Compound; Symmetry; Theory; p-type doping limit above the VBM [eV]; n-type pinning energy below the CBM [eV]
LiCaP; P4/nmm; the study of doping limits (r2SCAN, against HSE06's band edges); -0.53; -0.45